Simulation summary

compound & space group & method & result \\
\hline
trigonal Sc2GaN3 & P-3m1, no. 164 & PET-OMAD-S (machine-learned potential) & lowest zone-center optical phonon frequency (negative if imaginary) 117.1 cm⁻¹; mean linear expansion coefficient α at 300 K 9.973 ppm/°C; in-plane (⊥ c) coefficient of linear thermal expansion at 300 K 11.56 ppm/°C; linear thermal expansivity along c at 300 K 6.794 ppm/°C; mode-averaged Grüneisen parameter at T = 300 K 2.034; Cp(300 K) 117.84 J/(mol K) \\
iridarsenite (iridium diarsenide) (IrAs2) & P21/c, no. 14 & DFT (r2SCAN) & lowest zone-center optical phonon frequency (negative if imaginary) 104.6 cm⁻¹; mean linear expansion coefficient α at 300 K 5.886 ppm/°C; mode-averaged Grüneisen parameter at T = 300 K 1.376; Cp(300 K) 69.30 J/(mol K); absolute entropy at 298.15 K 84.30 J/(mol K) \\